Calculated properties

PBEsol+DMFT predicts that Ti3Cu4 [I4/mmm] (+2% biaxial strain in the (001) plane) has an electronic specific-heat coefficient γ of 14.994 mJ/(mol K²).

As measured, unstrained Nb (Im-3m) has a Sommerfeld coefficient of 7.8 mJ/(mol K²) (normal state, critically selected value, low-temperature calorimetry). PBEsol+DMFT gives bcc Nb (ε<sub>biax</sub> = -1.6% in the (110) plane) an electronic specific-heat coefficient γ of 4.040 mJ/(mol K²).